Simulation summary

formula  space group  method  perceptual lightness L*  CIE a*  colour coordinate b*  CIELAB chroma C*
Y3RuGa3Sn2  No. 189  DFT-r2SCAN  76  -1  -6  6
BaCa2Zn3  No. 123  DFT-r2SCAN  81  6  4  7
CaInSb  No. 139  r2SCAN+rVV10  80  7  3  8
Hf4BCS2  No. 10  DFT-r2SCAN  64  4  -4  6
Sr2Ir3PdGe4  No. 115  DFT-r2SCAN  79  4  8  8
NiAs-type titanium monoantimonide  -  DFT-r2SCAN  74  -2  1  2
h-zirconium ruthenium phosphide  -  DFT-r2SCAN  78  -1  2  2
Sc3Pt4In4  No. 71  DFT-r2SCAN  80  0.00  9  9
Ca2In5Sn  Pbam  DFT-r2SCAN  92  0.00  1  1
TiV2C  No. 63  DFT-r2SCAN  77  1  -1  1
Pt2TaGa  P63/mmc  DFT-r2SCAN  74  -6  -3  7
CaGeSi  No. 10  DFT-r2SCAN  73  -1  -5  6
Mn2Ni9Ge  No. 123  DFT-r2SCAN  83  -1  3  3
BaY4Au5  P4/mmm  DFT-r2SCAN  69  8  7  11
Zr12AuIn3  No. 123  DFT-r2SCAN  81  0.00  5  5
Sc6Zn2In  No. 71  DFT-r2SCAN  76  4  5  6